{"formula": "Sr₂PrSbO₆", "sg": "P2₁/c", "xc": "r²SCAN", "remark": "4f moments left out", "total magnetic moment per atom [μB per atom]": 0.00}
{"formula": "YCrSb3", "sg": "Pbcm", "xc": "r²SCAN", "total magnetic moment per atom [μB per atom]": 0.00}
{"formula": "SrMoAsO6", "sg": "P312", "xc": "r2SCAN+U", "total magnetic moment per atom [μB per atom]": 0.00}
{"formula": "CsAlSb₄Si₂Se₁₂", "sg": "P4̄2c", "xc": "r2SCAN+rVV10", "total magnetic moment per atom [μB per atom]": 0.00}
{"formula": "RaNp₂N₄", "sg": "Fd3̄m", "xc": "r²SCAN", "total magnetic moment per atom [μB per atom]": 0.57}
{"formula": "K₄Pd₃Se₂", "sg": "P3̄m1", "xc": "r²SCAN", "total magnetic moment per atom [μB per atom]": 0.00}
{"formula": "Co₂Cu₄Al", "sg": "C2/m", "xc": "TM", "total magnetic moment per atom [μB per atom]": 0.31}
{"formula": "Ni₇Cu₃", "sg": "C2/m", "case": "(110) facet, t_film = 10.1 Å", "xc": "r2SCAN+rVV10", "total magnetic moment per atom [μB per atom]": 0.46}
{"formula": "Rb₂NaScBr₆", "sg": "Fm3̄m", "xc": "r2SCAN+rVV10", "total magnetic moment per atom [μB per atom]": 0.00}
{"formula": "KCrHfS₄", "sg": "Pm", "xc": "r²SCAN", "total magnetic moment per atom [μB per atom]": 0.00}
{"formula": "MgGa₂Te₂Se₂", "sg": "C2", "xc": "HSE06", "total magnetic moment per atom [μB per atom]": 0.00}
{"formula": "Ni3Pt4Cu", "sg": "P4/mmm", "xc": "PBEsol+SOC", "total magnetic moment per atom [μB per atom]": 0.35}